{"compound": "MgCu3Al2", "space_group": "P4/mmm", "method": "r2SCAN", "remark": "metallic, and in good metals electrons carry most of the heat", "B/G": 2.29, "longitudinal sound velocity vL [km s⁻¹]": 5.60, "S-wave velocity VS [km s⁻¹]": 2.94, "vm [km s⁻¹]": 3.29, "Debye temperature [K]": 410, "minimum lattice thermal conductivity κ_min [W/m·K]": 1.1}
{"compound": "LiSb3O4Br2", "space_group": "Amm2", "method": "r2SCAN", "B/G": 1.87, "longitudinal sound velocity vL [km s⁻¹]": 4.02, "S-wave velocity VS [km s⁻¹]": 2.25, "vm [km s⁻¹]": 2.50, "Debye temperature [K]": 286, "minimum lattice thermal conductivity κ_min [W/m·K]": 0.70}
{"compound": "AgCrHfS4", "space_group": "P2/m", "method": "r2SCAN", "B/G": 2.73, "longitudinal sound velocity vL [km s⁻¹]": 4.04, "S-wave velocity VS [km s⁻¹]": 2.00, "vm [km s⁻¹]": 2.25, "Debye temperature [K]": 245, "minimum lattice thermal conductivity κ_min [W/m·K]": 0.60}
{"compound": "Co22B6Sb", "space_group": "Fm-3m", "method": "r2SCAN", "remark": "metallic, and in good metals electrons carry most of the heat", "B/G": 2.19, "longitudinal sound velocity vL [km s⁻¹]": 6.60, "S-wave velocity VS [km s⁻¹]": 3.52, "vm [km s⁻¹]": 3.93, "Debye temperature [K]": 545, "minimum lattice thermal conductivity κ_min [W/m·K]": 1.6}
{"compound": "La2NiRuB2N2", "space_group": "P-4m2", "method": "r2SCAN", "remark": "metallic, and in good metals electrons carry most of the heat", "B/G": 2.39, "longitudinal sound velocity vL [km s⁻¹]": 5.99, "S-wave velocity VS [km s⁻¹]": 3.10, "vm [km s⁻¹]": 3.47, "Debye temperature [K]": 435, "minimum lattice thermal conductivity κ_min [W/m·K]": 1.2}
{"compound": "Tl2Au4S3", "space_group": "Pmmn", "method": "r2SCAN", "B/G": 2.84, "longitudinal sound velocity vL [km s⁻¹]": 2.04, "S-wave velocity VS [km s⁻¹]": 1.00, "vm [km s⁻¹]": 1.12, "Debye temperature [K]": 115, "minimum lattice thermal conductivity κ_min [W/m·K]": 0.27}
{"compound": "CeCoGe", "space_group": "P4/nmm", "method": "r2SCAN", "remark": "metallic, and in good metals electrons carry most of the heat", "B/G": 2.31, "longitudinal sound velocity vL [km s⁻¹]": 3.80, "S-wave velocity VS [km s⁻¹]": 1.99, "vm [km s⁻¹]": 2.23, "Debye temperature [K]": 246, "minimum lattice thermal conductivity κ_min [W/m·K]": 0.60}
{"compound": "CaGaF6", "space_group": "Fm-3m", "method": "r2SCAN", "remark": "metallic, and in good metals electrons carry most of the heat", "B/G": 4.01, "longitudinal sound velocity vL [km s⁻¹]": 5.51, "S-wave velocity VS [km s⁻¹]": 2.38, "vm [km s⁻¹]": 2.69, "Debye temperature [K]": 308, "minimum lattice thermal conductivity κ_min [W/m·K]": 0.85}